First-principles data

- Fd-3m MgAl2O4(110) on Im-3m Nb(110): r²SCAN+rVV10 (remark: this method missed its lab check) film material's bulk k-value (static, out-of-plane) 7.88, bulk ε_∞ of the film material along the surface normal 2.94
- AlF3(10-14)/Pt(110) interface: r²SCAN+rVV10 (remark: this method missed its lab check) film material's bulk k-value (static, out-of-plane) 4.94, bulk ε_∞ of the film material along the surface normal 1.98
- LaYO3(001)/Mo(110) interface: r²SCAN+rVV10 (remark: this method missed its lab check) film material's bulk k-value (static, out-of-plane) 30.7, bulk ε_∞ of the film material along the surface normal 4.38